Computed values

formula & symmetry & method & remark & result \\
\hline
scheelite-type BaMoO$_{4}$ & - & r2SCANh & - & cell volume V (24 atoms) 400.1 Å³ \\
3C-SiC & F-43m & DFT (LDA) & - & cell volume V (8 atoms) 81.06 Å³ \\
BiInWSe5 & C2/m & r2SCAN+rVV10 & - & cell volume V (Z = 4) 979.2 Å³ \\
monoclinic La$_{7}$B & P2/m, monoclinic & DFT (r2SCAN) & - & cell volume V (32 atoms) 1094 Å³; volume per atom 34.18 Å³ \\
rhombohedral K$_{2}$ZnMnCl$_{6}$ & R$\bar{3}$, rhombohedral & r2SCAN+U & - & cell volume V (hexagonal axes, Z = 3) 725.7 Å³ \\
tetragonal Na$_{3}$PO$_{4}$ & I$\bar{4}$2m, tetragonal & DFT (LDA) & - & cell volume V (16 atoms) 207.4 Å³ \\
KSO4 & P-1 & hybrid DFT (HSE06) & doubtful: it relaxed to a cell whose proportions differ from the given one's by over 8% & cell volume V 193.4 Å³; number of formula units Z 2 \\
orthorhombic BaAg$_{2}$SiTe$_{3}$Se & Cmm2, orthorhombic & MACE-MPA-0+D3(BJ) (machine-learned potential) & - & cell volume V (Z = 4) 938.2 Å³ \\
monoclinic TiSnSi$_{2}$O$_{8}$ & Pm, monoclinic & DFT-PBEsol & - & cell volume V (Z = 1) 114.2 Å³ \\
monoclinic MgP$_{4}$ & P2$_{1}$/c, monoclinic & DFT (r2SCAN) & - & cell volume V 196.7 Å³; number of atoms in the cell 10; volume per atom 19.67 Å³ \\
hexagonal Mg$_{2}$PtGa & P6$_{3}$/mmc, hexagonal & DFT (r2SCAN) & - & cell volume V 141.6 Å³; number of atoms in the cell 8 \\
cubic Co$_{3}$Au & Pm$\bar{3}$m, cubic & DFT (LDA) & - & cell volume V 47.41 Å³; number of atoms in the cell 4 \\